We ran PET-OMAD-S (machine-learned potential) on Cd2HgZnS4 (space group P-4m2) and found that its min. optical phonon freq. at Γ (imag. as negative) is 26.69 cm-1, its average linear CTE at room temperature is 4.463 ppm/K, its thermodynamic Grüneisen parameter γth at room temperature is 0.516, its Cp at room temperature is 185.36 J/(mol K) and its entropy at 298.15 K is 292.96 J/(mol K).